Simulation summary

DFT-r2SCAN run on W3Al2Si4 [C2], (20-1) surface finished: work function = 4.51 eV
DFT-r2SCAN run on orthorhombic cesium indium fluoride CsInF4 [Pbcm] finished: quadrupole coupling size (In) = 252 MHz, highest NQR line (In) = 42.0 MHz
DFT-HSE06 run on rhombohedral sodium lithium iridium bromide Na2LiIrBr6 [R3] finished: calculated band gap = 3.42 eV
DFT-r2SCAN run on tetragonal barium scandium palladium phosphide Ba2ScPd7P3 [I-4m2] finished: absorption of a small sphere in water (400 to 700 nm) = 20 μm²/μm³, absorption of a small sphere in water (700 to 1350 nm) = 7.9 μm²/μm³
r²SCAN + spin-orbit coupling run on orthorhombic cesium lithium yttrium sulfide CsLiY2S4 [Cmcm] finished: r2SCAN gap with the coupling = 2.32 eV
DFT-r2SCAN run on tetragonal zirconium tantalum nitride ZrTaN [P4/nmm] finished: volume = 14.5 Å³ per atom
r²SCAN+rVV10 run on ScI3 [R-3], at 300 K finished: median speed (heat carriers along the worst direction) = 1.0 km/s, median lifetime (heat carriers along the worst direction) = 16 ps
DFT-r2SCAN run on tetragonal Ca2Rh4Ge3Sb [P-4m2] finished: permittivity at 633 nm (ε1) = -8.7, permittivity at 633 nm (ε2) = 13
DFT-r2SCAN run on tetragonal yttrium palladium arsenide Y2Pd8As [P4/mmm] finished: field gradient Vzz (Y) = -0.03 ×10²¹ V/m², field gradient Vzz (As) = 4.08 ×10²¹ V/m², field gradient's asymmetry (As) = 0.00, quadrupole coupling size (As) = 30.7 MHz, highest NQR line (As) = 15.4 MHz
DFT-r2SCAN run on rhombohedral La-Ni-Pt-Al compound LaNiPtAl [R3m] finished: colour CIELAB (L*) = 82, colour CIELAB (a*) = -2, colour CIELAB (b*) = 8, colour CIELAB (C*) = 8
r²SCAN+rVV10 run on trigonal KSbTeSe [P3m1] finished: distance to the next valence band = 0.68 eV
r²SCAN+rVV10 run on WC-type molybdenum phosphide (10-10) with a hexagonal vanadium phosphide (10-10) overlayer finished: work of separation = 2.78 J/m², shortest distance across = 2.44 Å, contact potential = -0.542 eV
r²SCAN+rVV10+SOC run on rhombohedral indium selenide In3Se4 [R-3m], Ta_In (6-fold site), 8.33% Ta finished: density of states within about 0.4 eV of the Fermi level = 0.341 states/eV per atom
DFT-HSE06 run on trigonal BaGeTeO6 [P312], Va_Ba finished: transition level above valence band (+4/+3) = 0.70 eV, transition level below conduction band (+4/+3) = 4.32 eV
DFT-r2SCAN run on LaMg2 [P63/mmc] finished: field gradient Vzz (La) = 3.67 ×10²¹ V/m², field gradient's asymmetry (La) = 0.00, quadrupole coupling size (La) = 18.3 MHz, highest NQR line (La) = 3.91 MHz
DFT-r2SCAN run on Au2AgIn [I4/mmm] finished: states at Fermi level with spin-orbit coupling = 0.27 per eV per atom